Simulation summary

| formula | space group | system | functional | remark | result |
|---|---|---|---|---|---|
| In7SnBi2 | P-1 | - | r²SCAN+rVV10 | - | energy above the convex hull 40 meV atom⁻¹; cohesive energy per atom 2.68 eV/atom; DOS at EF 0.45 per eV per atom; band value of the electronic specific heat coefficient 10.6 mJ/(mol K²); mass per unit volume 8.04 g/cc; DFT+SOC formation energy 0.022 eV/atom |
| CuGaSn | F-43m | - | PBEsol | - | minimum optical phonon frequency ω_min at the Γ point (imaginary modes negative) 128.8 cm^-1; αV/3 (300 K) 18.04 ppm/°C; average Grüneisen parameter at room temperature 1.991; Cp at room temperature 75.51 J/(mol K); entropy at 298.15 K 122.58 J/(mol K) |
| YCr₂Si₂ | I4/mmm, #139 | - | r²SCAN | - | energy above the convex hull 0.0 meV atom⁻¹; cohesive energy per atom 4.65 eV/atom; DOS at EF 0.43 per eV per atom; band value of the electronic specific heat coefficient 5.10 mJ/(mol K²); mass per unit volume 4.88 g/cc |
| Au3Zn | - | - | r²SCAN | - | relative volume of formation -0.828 %; formation energy -58.0 kJ/mol; E_hull (compound itself excluded from the hull) -15.6 kJ/mol; Young's modulus E 88.9 GPa; bulk modulus of elasticity 144 GPa; elastic shear modulus 32 GPa |
| W₂Ru | Cmmm, #65 | - | PBEsol+DMFT | - | electronic specific-heat coefficient γ 5.682 mJ/(mol K²) |
| Sr₂Pd₂Bi₃ | Cmcm, #63 | - | r²SCAN+rVV10 | - | energy above the convex hull 45 meV atom⁻¹; cohesive energy per atom 3.62 eV/atom; DOS at EF 0.33 per eV per atom; band value of the electronic specific heat coefficient 5.46 mJ/(mol K²); mass per unit volume 8.76 g/cc; DFT+SOC formation energy -0.675 eV/atom |
| Ba₂Sr₃InAl₅ | P6̄m2, #187 | - | r²SCAN | - | energy above the convex hull 0.0 meV atom⁻¹; cohesive energy per atom 3.06 eV/atom; DOS at EF 0.67 per eV per atom; band value of the electronic specific heat coefficient 17.3 mJ/(mol K²); mass per unit volume 3.88 g/cc |
| RuPtP | F4̄3m, #216 | - | PBEsol | - | minimum optical phonon frequency ω_min at the Γ point (imaginary modes negative) 217.2 cm^-1; αV/3 (300 K) 7.388 ppm/°C; average Grüneisen parameter at room temperature 2.202; Cp at room temperature 69.18 J/(mol K); entropy at 298.15 K 85.77 J/(mol K) |
| La₂NiAgZn | P2₁/m, #11 | (010) surface, film 6.7 angstroms in thickness | PBEsol+DMFT | - | electronic specific-heat coefficient γ 9.660 mJ/(mol K²) |
| Sr₂PdPt | R3m, #160 | in the Sr₂PdCu lattice | PBEsol+DMFT | - | electronic specific-heat coefficient γ 7.088 mJ/(mol K²) |
| ordered CuGa₀.₅Al₀.₅Se₂ | I4̄2m, #121 | - | r²SCAN | - | lattice vibrational entropy at 50 K 17.6 J/(mol K); lattice vibrational entropy at 100 K 50.0 J/(mol K); lattice vibrational entropy at 200 K 102.4 J/(mol K); lattice vibrational entropy at 298 K 138.4 J/(mol K); lattice vibrational entropy at 600 K 205.6 J/(mol K); lattice vibrational entropy at 1000 K 256.0 J/(mol K) |
| SnCoGe | F4̄3m, #216 | - | PBEsol+DMFT | - | electronic specific-heat coefficient γ 4.200 mJ/(mol K²) |
| PdAg₄Au₂ | Cmmm, #65 | - | r²SCAN | - | energy above the convex hull 89 meV atom⁻¹; cohesive energy per atom 3.21 eV/atom; DOS at EF 0.27 per eV per atom; band value of the electronic specific heat coefficient 4.48 mJ/(mol K²); mass per unit volume 12.24 g/cc; DFT+SOC formation energy -0.004 eV/atom |
| WRh2Al | P4/mmm | - | PBEsol | - | minimum optical phonon frequency ω_min at the Γ point (imaginary modes negative) 144.3 cm^-1; αV/3 (300 K) 7.336 ppm/°C; average Grüneisen parameter at room temperature 2.082; Cp at room temperature 93.36 J/(mol K); entropy at 298.15 K 114.56 J/(mol K) |
| CaMg14Co | P-6m2 | - | r²SCAN | - | energy above the convex hull 108 meV atom⁻¹; cohesive energy per atom 1.84 eV/atom; DOS at EF 0.42 per eV per atom; band value of the electronic specific heat coefficient 15.8 mJ/(mol K²); mass per unit volume 2.01 g/cc |
| PaFe₂B₆ | Immm, #71 | - | r²SCAN | - | energy above the convex hull 0.0 meV atom⁻¹; cohesive energy per atom 6.36 eV/atom; DOS at EF 0.32 per eV per atom; band value of the electronic specific heat coefficient 6.84 mJ/(mol K²); mass per unit volume 8.46 g/cc; DFT+SOC formation energy -0.482 eV/atom |
| GdRhZn | Pnma, #62 | - | r²SCAN | - | energy above the convex hull 0.0 meV atom⁻¹; cohesive energy per atom 4.36 eV/atom; DOS at EF 0.47 per eV per atom; band value of the electronic specific heat coefficient 3.30 mJ/(mol K²); mass per unit volume 9.51 g/cc |
| Fe₆Zn₂Al | C2/m, #12 | - | r²SCAN | - | energy above the convex hull 99 meV atom⁻¹; cohesive energy per atom 3.84 eV/atom; DOS at EF 0.52 per eV per atom; band value of the electronic specific heat coefficient 11.07 mJ/(mol K²); mass per unit volume 7.35 g/cc |
| La₂Au₄Ga₃Sn | P4̄m2, #115 | - | r²SCAN | - | energy above the convex hull 11 meV atom⁻¹; cohesive energy per atom 4.06 eV/atom; DOS at EF 0.46 per eV per atom; band value of the electronic specific heat coefficient 10.8 mJ/(mol K²); mass per unit volume 10.65 g/cc; DFT+SOC formation energy -0.754 eV/atom |
| In₂SnO₅ | Pnma, #62 | - | r²SCAN | - | lattice vibrational entropy at 50 K 13.6 J/(mol K); lattice vibrational entropy at 100 K 48.0 J/(mol K); lattice vibrational entropy at 200 K 116.8 J/(mol K); lattice vibrational entropy at 298 K 174.4 J/(mol K); lattice vibrational entropy at 600 K 295.2 J/(mol K); lattice vibrational entropy at 1000 K 392.8 J/(mol K) |
| CoPd₃ | R3̄m, #166 | - | PBEsol+DMFT | - | electronic specific-heat coefficient γ 98.92 mJ/(mol K²) |
| BaAs₂P | C2/m, #12 | - | r²SCAN+rVV10 | - | Cv(50 K) 36.8 J/(mol K); Cv(100 K) 64.8 J/(mol K); Cv(200 K) 86.0 J/(mol K); Cv(298 K) 92.8 J/(mol K); Cv(600 K) 98.0 J/(mol K); Cv(1000 K) 99.2 J/(mol K) |
| melt-quenched amorphous HfMgAlOxNy (Hf:Mg:Al = 74:19:7, O:N = 52:48) | - | - | r²SCAN+rVV10 | a learned potential made the glass | phonon contribution to the entropy at room temperature 2.38 k_B per atom; zero point energy EZP 69.5 meV atom⁻¹ |
| LaYC₃ | I2₁3, #199 | - | r²SCAN | - | energy above the convex hull 82 meV atom⁻¹; cohesive energy per atom 6.49 eV/atom; DOS at EF 0.32 per eV per atom; band value of the electronic specific heat coefficient 3.80 mJ/(mol K²); mass per unit volume 5.62 g/cc |
| TaCoZn | Cmcm, #63 | - | r²SCAN | - | energy above the convex hull 72 meV atom⁻¹; cohesive energy per atom 4.84 eV/atom; DOS at EF 0.58 per eV per atom; band value of the electronic specific heat coefficient 4.08 mJ/(mol K²); mass per unit volume 12.35 g/cc; DFT+SOC formation energy -0.127 eV/atom |
| Mo₅B₂As | I4/mcm, #140 | - | PBEsol+DMFT | - | electronic specific-heat coefficient γ 15.144 mJ/(mol K²) |
| BaSm₂S₄ | Pnma, #62 | - | r²SCAN+rVV10 | - | lattice vibrational entropy at 50 K 28.0 J/(mol K); lattice vibrational entropy at 100 K 83.3 J/(mol K); lattice vibrational entropy at 200 K 175.7 J/(mol K); lattice vibrational entropy at 298 K 238.7 J/(mol K); lattice vibrational entropy at 600 K 357.0 J/(mol K); lattice vibrational entropy at 1000 K 445.2 J/(mol K) |
| Li₄Sc₃TaS₈ | R3̄m, #166 | - | r²SCAN | - | energy above the convex hull 84 meV atom⁻¹; cohesive energy per atom 4.92 eV/atom; DOS at EF 0.27 per eV per atom; band value of the electronic specific heat coefficient 10.2 mJ/(mol K²); mass per unit volume 3.57 g/cc; DFT+SOC formation energy -1.795 eV/atom |
| Zr₂TiInO | P4/mmm, #123 | - | r²SCAN | - | energy above the convex hull 88 meV atom⁻¹; cohesive energy per atom 5.55 eV/atom; DOS at EF 0.57 per eV per atom; band value of the electronic specific heat coefficient 6.65 mJ/(mol K²); mass per unit volume 7.03 g/cc |
| Sr₄TiRuO₈ | Cmmm, #65 | - | r²SCAN | - | Cv(50 K) 55 J/(mol K); Cv(100 K) 141 J/(mol K); Cv(200 K) 242 J/(mol K); Cv(298 K) 288 J/(mol K); Cv(600 K) 330 J/(mol K); Cv(1000 K) 343 J/(mol K) |
| MnCu₆Zn₂ | C2/m, #12 | - | r²SCAN | - | energy above the convex hull 24 meV atom⁻¹; cohesive energy per atom 3.34 eV/atom; DOS at EF 0.29 per eV per atom; band value of the electronic specific heat coefficient 6.03 mJ/(mol K²); mass per unit volume 8.55 g/cc |
| AgInSnTe₄ | I4̄, #82 | - | r²SCAN+rVV10 | - | lattice vibrational entropy at 50 K 72.1 J/(mol K); lattice vibrational entropy at 100 K 154.7 J/(mol K); lattice vibrational entropy at 200 K 262.5 J/(mol K); lattice vibrational entropy at 298 K 329.0 J/(mol K); lattice vibrational entropy at 600 K 449.4 J/(mol K); lattice vibrational entropy at 1000 K 538.3 J/(mol K) |